| Compound | Case | Method | Remark | Dopant segregation energy (interface minus Si bulk) [eV] | Interfacial segregation energy relative to bulk NiSi [eV] | Partitioning energy (bulk NiSi minus bulk Si) [eV] | Dopant-induced shift of the electron Schottky barrier [eV] |
|---|---|---|---|---|---|---|---|
| NiSi(101)/Si(111), F interstitial at the interface | 1.95×10¹⁴ cm⁻² | DFT (r2SCAN) | another sort of site lies lower; a lone dopant may differ; an idealized interface; this method failed its lab check | -1.86 | -3.43 | 1.57 | 0.27 |